formula, symmetry, system, lab value, theory, remark, conduction-band effective mass [m₀]
macedonite (PTO), -, (001)-plane biaxial strain: +1%, -, vdW-DF2, doubtful, 0.81
rock-salt SrS, Fm-3m, -0.75% biaxial strain in the (001) plane, -, PBE+D3(BJ), doubtful, 0.41
GeSi3, P3m1, -1.5% uniaxial strain along [0001], -, DFT (PBEsol), doubtful: the gap is so narrow that the bands may be inverted, 0.27
GaAl2SbAs2, I-4m2, -, -, DFT (PBEsol), -, 0.07
Zn₂GaO₂(BO₃), Pbam, -, -, DFT (r2SCAN), -, 0.34
TlAlS₂, I4/mcm, -, -, r2SCAN+rVV10, -, 0.26
YIn₂Cu₃O₆, C2/m, -, -, DFT (PBEsol), -, 0.61
rutile SnO2, P42/mnm, at 3 GPa, SnO2 (P42/mnm) at ambient pressure: electron mass = 0.3 m_e (density-of-states), DFT (PBEsol), -, 0.19
PbCdSe₂, R3̄m, -, -, revPBE, -, 0.20
indium phosphide, -, at a pressure of 4 GPa, "InP (cubic, F-43m) at ambient pressure: electron mass = 0.08 m_e", DFT (PBE), -, 0.06
ordered In₀.₅Al₀.₅P, P4̄m2, -, -, DFT (LDA), -, 0.20
HfSiC₂, P3m1, -, -, DFT (PBEsol), -, 0.34
ordered AlP₀.₅As₀.₅, P4̄m2, (001)-plane biaxial strain: +1%, -, DFT (PBE), -, 0.29
potassium chloride, -, -, "electron mass = 0.922 m_e (polaron mass, low temperature, cyclotron resonance)", DFT (PBEsol), -, 0.44
CaF2, Fm-3m, +1% biaxial strain in the (111) plane, -, DFT (PBEsol), -, 0.55
Rb₄ZnSbCl₃, Pmn2₁, -, -, DFT (r2SCAN), -, 0.29
In2AlN3, P-3m1, +2.4% uniaxial strain along [0001], -, DFT (PBEsol), -, 0.12
AgHgGaSe₃, C222₁, -, -, r2SCAN+D4, -, 0.14
ScInGa2O6, P-3m1, -, -, DFT (PBEsol), -, 0.30
La2CuFeO6, R-3, -, -, r2SCAN+U, -, 1.41
cubic K3Bi, Fm-3m, at 1 GPa, -, DFT (LDA), -, 0.09
vacancy-ordered double perovskite cesium tin(IV) chloride, Fm3̄m, -, -, DFT (PBEsol), -, 0.55
In₃BN₄, R3̄m, -, -, DFT (PBEsol), doubtful, 0.11
MgO, Fm-3m, "-3.6% biaxial strain in the (111) plane, other dimensions held", -, LAK, -, 0.39